When C16H12Br2N4Zn [P-1] is calculated with r2SCAN+rVV10, the energy above hull is 266 meV/atom, the cohesive energy is 5.04 eV/atom and the density is 2.02 g/cm³.
We ran r2SCAN+rVV10 on LiK₂PS₄ [Fddd, No. 70] and found that its energy above hull is 55 meV/atom, its cohesive energy is 3.53 eV/atom and its density is 2.01 g/cm³.
We ran r²SCAN on the (110) ZnCu₂GeS₂Se₂ surface [Pmn2₁, No. 31] (slab thickness = 10.0 Å) and found that its surface electron affinity is 3.8 eV.
We ran r²SCAN on Ga₂IrLa₂ [C2/m, No. 12] and found that its elastic constant (C11) is 83.2 GPa, its elastic constant (C12) is 63.8 GPa, its elastic constant (C13) is 51.7 GPa, its elastic constant (C22) is 89.8 GPa, its elastic constant (C23) is 73.3 GPa and its elastic constant (C33) is 104 GPa.
When ZrPu₃Rb₂O₁₂ [R3̄, No. 148] is calculated with r2SCAN+U, the nearest neighbours (Pu–O) is 1.91 Å, the nearest neighbours (Zr–O) is 2.08 Å and the nearest neighbours (Rb–O) is 3.19 Å.
When the Ag 3d core level of Ag₃PS₄ (silver tetrathiophosphate) [Pmn2₁, No. 31] (reference: silver, in space group 225) is calculated with r²SCAN, the binding energy from the valence band top is 367.63 eV, the binding energy shift is -0.67 eV, the initial state part of the shift is -1.58 eV and the screening part of the shift is 0.91 eV.
When the (0001) GaSc₃ surface [P6₃/mmc, No. 194] (slab thickness = 9.8 Å) is calculated with r²SCAN, the mean distance to the nearest neighbour is 2.970 Å, the distance between the film's outermost nuclei is 7.613 Å and the shortest distance between two atoms is 2.880 Å.
We ran r²SCAN on IrTi₃Te₆ [R3̄, No. 148] and found that its states at the Fermi level per eV per atom of its element (Ir 5d) is 0.63, its states at the Fermi level per eV per atom of its element (Ti 3d) is 1.10, its states at the Fermi level per eV per atom of its element (Te 5s) is 0.019 and its states at the Fermi level per eV per atom of its element (Te 5p) is 0.17.
When CuAuF4 [P-1] is calculated with r²SCAN, the vibrational free energy (50 K) is 43 meV/atom, the vibrational free energy (100 K) is 39 meV/atom, the vibrational free energy (200 K) is 23 meV/atom, the vibrational free energy (298 K) is -3 meV/atom, the vibrational free energy (600 K) is -123 meV/atom and the vibrational free energy (1000 K) is -341 meV/atom.
We ran r²SCAN on Al₂Ga₂La [P4/nmm, No. 129] and found that its bulk modulus is 74 GPa.
We ran optB88-vdW on BaFe2SnO6 [P4/mmm] (remark: doubtful) and found that its density of states within about 0.2 eV of the Fermi level is 0.356 states/eV per atom.
When V2Au [C2/m] is calculated with r²SCAN, the electrons per atom (filled shells, V 3d) is 4.0, the band centre from the Fermi level (filled shells, V 3d) is -1.72 eV, the electrons per atom (filled shells, Au 5d) is 9.6 and the band centre from the Fermi level (filled shells, Au 5d) is -5.34 eV.
We ran PET-OMat-S (machine-learned potential) on SnCuAg₂ [P3m1, No. 156] (remark: without LO-TO splitting) and found that its highest zone-center phonon frequency is 180 cm-1.
We ran r2SCAN+rVV10 shifted to the HSE06 gap on Ba3PbTe4 [Pmmm] and found that its calculated onset above band gap is 0.03 eV, its onset of direct absorption at 10 per μm is 2.26 eV, its direct absorption at 589 nm is 0.00 per μm and its efficiency of an ideal solar cell 0.5 μm thick by direct absorption is 18.2 %.
We ran r²SCAN on In₂AgTi [P4/mmm, No. 123] and found that its mean Bader charge (Ti) is 0.85 e, its mean Bader charge (Ag) is -0.26 e and its mean Bader charge (In) is -0.29 e.
When MoMg₃N₄ [C2/m, No. 12] is calculated with HSE06, the calculated smallest direct gap is 3.433 eV.